First-principles data

| Crystal | Symmetry | Case | Functional | Remark | Result |
|---|---|---|---|---|---|
| Ca2CdO3 | Immm, #71 | - | r2SCAN shifted to the HSE06 gap | - | onset of direct absorption at 1 per μm 4.12 eV; theoretical onset above band gap 0.54 eV; onset of direct absorption at 10 per μm 4.71 eV; direct absorption at 589 nm 0.00 per μm; efficiency of an ideal solar cell 0.5 μm thick by direct absorption 0.0 % |
| WNi4Ru | F-43m | - | r²SCAN | - | plasma frequency 3.00 eV; rms Fermi velocity 3.04 ×10⁵ m/s; resistivity times mean free path 19.0 ×10⁻¹⁶ Ω m²; spin polarisation of current 80 % |
| Y6BiSb3Te2 | C2/m, #12 | - | r2SCAN+rVV10 | - | interband ε2 (0.5 eV) 1.9; interband ε2 (0.75 eV) 0.53; interband ε2 (1 eV) 0.97; interband ε2 (1.25 eV) 3.5; interband ε2 (1.5 eV) 4.7; interband ε2 (2 eV) 6.5 |
| NbPd7Sb2 | I4/mmm, #139 | - | r²SCAN | - | nearest neighbours (Pd–Sb) 2.71 Å; nearest neighbours (Nb–Pd) 2.77 Å; nearest neighbours (Pd–Pd) 2.77 Å |
| Sr3Pt3Zn2 | Cmcm, #63 | - | r²SCAN | - | absorption of a small sphere in water (400 to 700 nm) 22 μm²/μm³; absorption of a small sphere in water (700 to 1350 nm) 7.2 μm²/μm³ |
| KNaGeO3 | Pna2_1, #33 | free holes | HSE06 with spin–orbit coupling | The holes are so heavy that they may hop rather than move in bands, which the calculation assumes | highest power factor over relaxation time (300 K) 14 ×10¹⁰ W/(m K² s); highest power factor over relaxation time (600 K) 15 ×10¹⁰ W/(m K² s); highest power factor over relaxation time (900 K) 14 ×10¹⁰ W/(m K² s) |
| Tl2MgVF6 | Fm-3m | - | r2SCAN+U | - | magnetisation 0.25 T |
| Cu10Si3 | P6_3/m, #176 | - | r²SCAN | - | absorption of a small sphere in water (400 to 700 nm) 16 μm²/μm³; absorption of a small sphere in water (700 to 1350 nm) 5.9 μm²/μm³ |
| HfFe2Al10 | Cmcm, #63 | - | r²SCAN | - | interband ε2 (3 eV) 23; interband ε2 (5 eV) 12 |
| SrRuAlO6 | P312, #149 | (11-20) slab, 10.0 Å thick film | PBEsol | - | mean distance to the nearest neighbour 1.889 Å; distance between the film's outermost nuclei 10.77 Å; shortest distance between two atoms 1.666 Å |
| SrPuO2I | P2_1/m, #11 | - | HSE06 | - | theoretical least direct gap 2.92 eV |
| largely disordered BePt/HfO2 gate stack, with 7 O/nm² at the interface | - | - | r²SCAN | a learned potential made the glass; this method failed its lab check | effective work function 5.147 eV |